DFT results

formula & symmetry & functional & result \\
\hline
Ir1 La8 Pt1 Rh2 & P2/m, no. 10 & r²SCAN & states at the Fermi level per eV per atom of its element (La 5d) 0.98; states at the Fermi level per eV per atom of its element (La 4f) 0.10; states at the Fermi level per eV per atom of its element (Rh 4d) 0.13; states at the Fermi level per eV per atom of its element (Ir 5d) 0.14; states at the Fermi level per eV per atom of its element (Pt 5d) 0.094 \\
Au1 Pt1 Rh1 Y1 & Pmmm, no. 47 & r²SCAN & states at the Fermi level per eV per atom of its element (Y 4d) 0.31; states at the Fermi level per eV per atom of its element (Rh 4d) 1.09; states at the Fermi level per eV per atom of its element (Pt 5d) 0.34; states at the Fermi level per eV per atom of its element (Au 5d) 0.17 \\
Bi4 Cu3 O12 Sr1 & Im-3, no. 204 & r2SCAN+U & states at the Fermi level per eV per atom of its element (Sr 4d) 0.004; states at the Fermi level per eV per atom of its element (Bi 6s) 0.14; states at the Fermi level per eV per atom of its element (Bi 6p) 0.024; states at the Fermi level per eV per atom of its element (Cu 3d) 0.089; states at the Fermi level per eV per atom of its element (O 2p) 0.12 \\
Ca1 Ga2 Ir2 & I4/mmm, no. 139 & r²SCAN & states at the Fermi level per eV per atom of its element (Ca 3d) 0.14; states at the Fermi level per eV per atom of its element (Ir 5d) 0.19; states at the Fermi level per eV per atom of its element (Ga 4s) 0.027; states at the Fermi level per eV per atom of its element (Ga 4p) 0.25 \\
Y3Sc2Ge3 & P63/mcm & r²SCAN & states at the Fermi level per eV per atom of its element (Y 4d) 0.52; states at the Fermi level per eV per atom of its element (Sc 3d) 0.92; states at the Fermi level per eV per atom of its element (Ge 4s) 0.006; states at the Fermi level per eV per atom of its element (Ge 4p) 0.066 \\
La3 Ru2 Sn3 & C2/m, no. 12 & r²SCAN & states at the Fermi level per eV per atom of its element (La 5d) 0.40; states at the Fermi level per eV per atom of its element (La 4f) 0.10; states at the Fermi level per eV per atom of its element (Ru 4d) 0.65; states at the Fermi level per eV per atom of its element (Sn 5s) 0.055; states at the Fermi level per eV per atom of its element (Sn 5p) 0.45 \\
ScMoC2 & P63/mmc & r²SCAN & states at the Fermi level per eV per atom of its element (Sc 3d) 0.24; states at the Fermi level per eV per atom of its element (Mo 4d) 1.36; states at the Fermi level per eV per atom of its element (C 2p) 0.53 \\
Ca5 Cu2 Ga1 & I4/mcm, no. 140 & r²SCAN & states at the Fermi level per eV per atom of its element (Ca 3d) 0.42; states at the Fermi level per eV per atom of its element (Cu 3d) 0.046; states at the Fermi level per eV per atom of its element (Ga 4s) 0.020; states at the Fermi level per eV per atom of its element (Ga 4p) 0.84 \\
Rb3AuPo & P63/m & r2SCAN+rVV10 & states at the Fermi level per eV per atom of its element (Au 5d) 0.014; states at the Fermi level per eV per atom of its element (Po 6p) 0.13 \\
Chevrel-phase TlMo6Se8 & - & r²SCAN & states at the Fermi level per eV per atom of its element (Tl 6s) 0.019; states at the Fermi level per eV per atom of its element (Tl 6p) 0.16; states at the Fermi level per eV per atom of its element (Mo 4d) 0.88; states at the Fermi level per eV per atom of its element (Se 4p) 0.37 \\
Ga1 Ni6 V3 & P21/m, no. 11 & r²SCAN & states at the Fermi level per eV per atom of its element (V 3d) 1.14; states at the Fermi level per eV per atom of its element (Ni 3d) 0.63; states at the Fermi level per eV per atom of its element (Ga 4s) 0.038; states at the Fermi level per eV per atom of its element (Ga 4p) 0.18 \\
Ba1 Ca2 In4 La1 & R-3m, no. 166 & r²SCAN & states at the Fermi level per eV per atom of its element (Ba 5d) 0.35; states at the Fermi level per eV per atom of its element (Ca 3d) 0.42; states at the Fermi level per eV per atom of its element (La 5d) 0.67; states at the Fermi level per eV per atom of its element (La 4f) 0.17; states at the Fermi level per eV per atom of its element (In 5s) 0.047; states at the Fermi level per eV per atom of its element (In 5p) 0.53 \\
Y2MgAg5 & I4/mmm & r²SCAN & states at the Fermi level per eV per atom of its element (Y 4d) 0.92; states at the Fermi level per eV per atom of its element (Ag 4d) 0.042 \\
Hf2 S1 Zr1 & Cmcm, no. 63 & r²SCAN & states at the Fermi level per eV per atom of its element (Hf 5d) 0.52; states at the Fermi level per eV per atom of its element (Zr 4d) 0.59; states at the Fermi level per eV per atom of its element (S 3p) 0.034 \\
As4 Hf1 Ni1 Pd3 Zr2 & Pm, no. 6 & r²SCAN & states at the Fermi level per eV per atom of its element (Hf 5d) 0.12; states at the Fermi level per eV per atom of its element (Zr 4d) 0.17; states at the Fermi level per eV per atom of its element (Ni 3d) 0.16; states at the Fermi level per eV per atom of its element (Pd 4d) 0.061; states at the Fermi level per eV per atom of its element (As 4s) 0.003; states at the Fermi level per eV per atom of its element (As 4p) 0.066 \\
Au3 Ca2 Ga6 & P-62m, no. 189 & r²SCAN & states at the Fermi level per eV per atom of its element (Ca 3d) 0.27; states at the Fermi level per eV per atom of its element (Au 5d) 0.077; states at the Fermi level per eV per atom of its element (Ga 4s) 0.052; states at the Fermi level per eV per atom of its element (Ga 4p) 0.35 \\
Ca3 Rh3 Si2 & Pnma, no. 62 & r²SCAN & states at the Fermi level per eV per atom of its element (Ca 3d) 0.24; states at the Fermi level per eV per atom of its element (Rh 4d) 0.44; states at the Fermi level per eV per atom of its element (Si 3p) 0.49 \\
Y2Ta2C3 & C2/m & r²SCAN & states at the Fermi level per eV per atom of its element (Y 4d) 0.42; states at the Fermi level per eV per atom of its element (Ta 5d) 0.59; states at the Fermi level per eV per atom of its element (C 2p) 0.098 \\
Mg2CoRuSb2 & Ibam & r²SCAN & states at the Fermi level per eV per atom of its element (Co 3d) 0.71; states at the Fermi level per eV per atom of its element (Ru 4d) 0.85; states at the Fermi level per eV per atom of its element (Sb 5s) 0.027; states at the Fermi level per eV per atom of its element (Sb 5p) 0.47 \\
beta-Au2Al & - & r²SCAN & states at the Fermi level per eV per atom of its element (Au 5d) 0.060; states at the Fermi level per eV per atom of its element (Al 3p) 0.27 \\
Ag1 Au1 Ba2 Mg1 & P4/nmm, no. 129 & r²SCAN & states at the Fermi level per eV per atom of its element (Ba 5d) 0.89; states at the Fermi level per eV per atom of its element (Ag 4d) 0.029; states at the Fermi level per eV per atom of its element (Au 5d) 0.022 \\
Cu2 P1 Ti1 & I41/amd, no. 141 & r²SCAN & states at the Fermi level per eV per atom of its element (Ti 3d) 1.35; states at the Fermi level per eV per atom of its element (Cu 3d) 0.096; states at the Fermi level per eV per atom of its element (P 3p) 0.12 \\
Ga8 Ru3 Y3 & Immm, no. 71 & r²SCAN & states at the Fermi level per eV per atom of its element (Y 4d) 0.43; states at the Fermi level per eV per atom of its element (Ru 4d) 0.76; states at the Fermi level per eV per atom of its element (Ga 4s) 0.033; states at the Fermi level per eV per atom of its element (Ga 4p) 0.23 \\
Sr2Zn4Ge3Bi & P-4m2 & r²SCAN & states at the Fermi level per eV per atom of its element (Sr 4d) 0.099; states at the Fermi level per eV per atom of its element (Zn 3d) 0.007; states at the Fermi level per eV per atom of its element (Ge 4s) 0.020; states at the Fermi level per eV per atom of its element (Ge 4p) 0.27; states at the Fermi level per eV per atom of its element (Bi 6s) 0.034; states at the Fermi level per eV per atom of its element (Bi 6p) 0.23 \\